Computed values

At the r²SCAN level, Al2MoO5 (P63/mmc, no. 194) shows a unit cell volume of 185.0 Å³ and a number of formula units Z of 2.

At the r²SCAN level, Ce2Mn2C3 (C2/m, no. 12) shows a cell volume V (14 atoms) of 193.6 Å³.

At the PBE level, CuGeTa4Te4 (Ibam, no. 72) shows a volume of the conventional unit cell of 1052 Å³, a number of atoms in the cell of 40 and a volume per atom of 26.30 Å³.

At the PBEsol level, HfMoCN (P3m1) shows a unit cell volume of 43.75 Å³, a number of atoms in the cell of 4 and a volume per atom of 10.94 Å³.

According to PBEsol, Ti5CrMn6 (Immm, no. 71) has a unit cell volume (24 atoms) of 297.0 Å³ and a volume per atom of 12.37 Å³.

At the optB86b-vdW level, 1T-TiSe2 (P-3m1) shows a volume of the unit cell of 64.35 Å³ and a number of atoms in the cell of 3.

According to r²SCAN, YIrSi (Pnma, no. 62) has a unit-cell volume of 214.9 Å³, a number of formula units Z of 4 and a volume per atom of 17.91 Å³.

According to PBEsol, AuSnIn2 (Pm, no. 6) has a unit cell volume of 97.10 Å³ and a number of formula units Z of 1.

At the r²SCAN level, KCO3 (P-1, no. 2) shows a unit cell volume (Z = 2) of 156.0 Å³ and a volume per atom of 15.60 Å³.

At the HSE06+D3(BJ) level, C2N2Te3 (Pnma, no. 62) shows a cell volume (Z = 4) of 678.4 Å³.

At the r2SCAN+rVV10 level, C8H12N2O3 (P-1, no. 2) shows a unit cell volume (Z = 2) of 420.0 Å³.

At the r2SCAN+rVV10 level, CsBiGeCl6 (P312, no. 149) shows a cell volume of 318.6 Å³, a number of atoms in the cell of 9 and a volume per atom of 35.40 Å³.

According to PET-MAD-S 1.6 (machine-learned potential), SrZnGaGe2 (I-4m2, no. 119) (remark: doubtful: it relaxed to a cell whose proportions differ from the given one's by over 8%) has a unit cell volume (Z = 2) of 213.4 Å³ and a volume per atom of 21.34 Å³.

According to r²SCAN, Ta2W3N4 (P63/mmc, no. 194) has a volume of the unit cell of 199.4 Å³ and a number of formula units Z of 2.

According to r²SCAN, CaCd2C3N6 (C2/m) has a unit cell volume of 328.2 Å³ and a number of atoms in the cell of 24.

According to MEAM (force field), Co2Ni (I4/mmm, no. 139) has a volume of the unit cell of 66.07 Å³, a number of formula units Z of 2 and a volume per atom of 11.01 Å³.